formula	symmetry	method	remark	result
MoPt3NiSi7	Pmm2, #25	DFT (r2SCAN)	-	volume of the unit cell (Z = 1) 186.5 Å³
In2AlPTe3	Cm, #8	PET-OMat-S (machine-learned potential)	-	volume of the unit cell 447.0 Å³; number of formula units Z 2
Mg4AuCu2Al	C2/m	DFT (PBEsol)	-	volume of the unit cell 265.5 Å³; number of formula units Z 2; volume per atom 16.59 Å³
MgCrO2	Pmna, #53	r2SCAN+U	-	volume of the unit cell (8 atoms) 90.32 Å³; volume per atom 11.29 Å³
Ni3In2S2	R-3m	DFT (r2SCAN)	-	volume of the unit cell (hexagonal axes) 337.5 Å³; number of atoms in the cell 21; volume per atom 16.07 Å³
rhombohedral perovskite BiAlO3	-	DFT (PBEsol)	-	volume of the unit cell (hexagonal axes) 330.0 Å³; number of atoms in the cell 30; volume per atom 11.00 Å³
Au9In3Bi2Sb	R3, #146	SevenNet-l3i5 (machine-learned potential)	-	volume of the unit cell (hexagonal axes, Z = 3) 1051 Å³
Ba8Sr7Hg(O2)16	P1, #1	DFT (r2SCAN)	-	volume of the unit cell (Z = 1) 758.4 Å³; volume per atom 15.80 Å³
MgY3N	R-3c, #167	DFT (PBEsol)	-	volume of the unit cell (hexagonal axes) 671.6 Å³; number of formula units Z 6
Rh6SiB3	P21/m, #11	DFT (r2SCAN)	-	volume of the unit cell 238.0 Å³; number of atoms in the cell 20; volume per atom 11.90 Å³
Mg2HfRh3	P4/mmm, #123	DFT (r2SCAN)	-	volume of the unit cell 93.78 Å³; number of atoms in the cell 6
La3AlS6	R3, #146	OFR2	-	volume of the unit cell (hexagonal axes) 744.9 Å³; number of formula units Z 3; volume per atom 24.83 Å³
MoSi2-type Ti2Zn	I4/mmm	DFT (PBEsol)	-	volume of the unit cell (Z = 2) 94.13 Å³; volume per atom 15.69 Å³
ZnTe	P63/mmc, #194	DFT-LDA	-	volume of the unit cell (4 atoms) 90.13 Å³
Fe7Mn3	P3m1, #156	vdW-DF2	doubtful: the cells may be in different spin or electronic states, so their differences needn't come from the stated change	volume of the unit cell 109.6 Å³; number of formula units Z 1; volume per atom 10.96 Å³
ZnMgS2	P4/mmm, #123	PET-OMAD-S (machine-learned potential)	-	volume of the unit cell 66.38 Å³; number of atoms in the cell 4
ReSnS2Te2	Imm2	DFT (PBEsol)	-	volume of the unit cell (Z = 4) 654.0 Å³
B2AsN	P-4m2, #115	DFT (PBEsol)	-	volume of the unit cell 37.87 Å³; number of formula units Z 1
SnPtGe	F-43m, #216	optB88-vdW	-	volume of the unit cell 263.9 Å³; number of atoms in the cell 12
AgCu3ZrTe4	P-43m, #215	DFT (r2SCAN)	-	volume of the unit cell (9 atoms) 242.6 Å³
YCo2Zn	R3m, #160	hybrid DFT (HSE06)	doubtful	volume of the unit cell (hexagonal axes) 214.5 Å³; number of formula units Z 3
Zn15PbSn8Si8As32	P-4, #81	r2SCANh	-	volume of the unit cell 1517 Å³; number of atoms in the cell 64
Na3BeH5	I4/mcm, #140	DFT (r2SCAN)	-	volume of the unit cell 393.8 Å³; number of atoms in the cell 36
In2O	R-3m, #166	rev-vdW-DF2	doubtful: it relaxed to a cell whose proportions differ from the given one's by over 8%	volume of the unit cell (hexagonal axes, 18 atoms) 365.9 Å³